With r²SCAN+rVV10, we obtain for monoclinic Ba₆Se₅ (C2/m) a ρλ product along the least favorable axis of 73.1 ×10⁻¹⁶ Ω m² and a transport spin polarization Pt of -1 %.

Calculations on tetragonal TiPtGa₂ (P4/mmm) with DFT-r2SCAN yield a ρλ product along the least favorable axis of 12.1 ×10⁻¹⁶ Ω m².

With DFT-r2SCAN, we obtain for Rb2K(CO3)2 (C2/m) a ρλ product along the least favorable axis of 552 ×10⁻¹⁶ Ω m² and a transport spin polarization Pt of -100 %.

Calculations on tetragonal CaY₂Bi₂ (P4/mbm) with r²SCAN+rVV10 yield a ρλ product along the least favorable axis of 84.4 ×10⁻¹⁶ Ω m².